According to r2SCAN+rVV10, Sr2RhP (strontium rhodium phosphide) (space group R3m) has an energy above the ground-state hull of 72 meV per atom, a cohesion energy of 4.14 eV atom⁻¹, a Fermi-level density of states of 0.78 per eV per atom, a γ_bare of 7.40 mJ/(mol K²) and a ρ_calc of 4.26 g/cm³.

At the DFT (r2SCAN) level, Y6Rh2O (space group P21/c) shows an energy above the ground-state hull of 27 meV per atom, a cohesion energy of 5.42 eV atom⁻¹, a Fermi-level density of states of 0.70 per eV per atom, a γ_bare of 14.94 mJ/(mol K²) and a ρ_calc of 5.91 g/cm³.